Calculated properties

When SrSn2As2 (space group R-3m) is calculated with r2SCAN meta-GGA, the volume of the unit cell (hexagonal axes, 15 atoms) is 420.6 Å³ and the volume per atom is 28.04 Å³.
When Ti7Sn3H2 (space group Cmmm) is calculated with r2SCAN meta-GGA, the volume of the unit cell is 366.5 Å³ and the number of atoms in the cell is 24.